DFT results

Task: estimate the r²SCAN+rVV10 result for W2N3 in P63/mmc.
Answer: Vzz(W) 6.98 ×10²¹ V/m² and W-site field-gradient asymmetry parameter 0.00